DFT results

We ran r2SCAN with spin-orbit coupling on lead hafnate (PbHfO3) in Amm2 and found that its share of the conduction edge's spins on one axis in r2SCAN is 68 %, its spin splitting at the conduction edge in r2SCAN is 25 meV, its share of the valence edge's spins on one axis in r2SCAN is 84 %, its spin splitting at the valence edge in r2SCAN is 3 meV and its Rashba coefficient of the conduction edge in r2SCAN is 0.65 eV Å.

We ran r2SCAN with spin-orbit coupling on KSnBiAs2 in R3m and found that its share of the conduction edge's spins on one axis in r2SCAN is 50 %, its spin splitting at the conduction edge in r2SCAN is 815 meV, its spin splitting at the valence edge in r2SCAN is 92 meV, its Rashba coefficient of the conduction edge in r2SCAN is 1.42 eV Å and its valley splitting of the valence edge in r2SCAN is 0.000 meV.

We ran r2SCAN with spin-orbit coupling on Li2HgI4 in P-4m2 and found that its share of the conduction edge's spins on one axis in r2SCAN is 50 %, its spin splitting at the conduction edge in r2SCAN is 23 meV, its spin splitting at the valence edge in r2SCAN is 23 meV and its linear coefficient of the conduction edge's spin splitting in r2SCAN is 0.45 eV Å.

We ran r2SCAN with spin-orbit coupling on Li2LuSbS4 in C2 and found that its share of the conduction edge's spins on one axis in r2SCAN is 100 %, its spin splitting at the conduction edge in r2SCAN is 258 meV, its share of the valence edge's spins on one axis in r2SCAN is 96 %, its spin splitting at the valence edge in r2SCAN is 71 meV and its linear coefficient of the conduction edge's spin splitting in r2SCAN is 3.08 eV Å.

When ZnInGaTe4 in I-4 is calculated with r2SCAN with spin-orbit coupling, the share of the conduction edge's spins on one axis in r2SCAN is 50 % and the valley splitting of the valence edge in r2SCAN is 0.000 meV.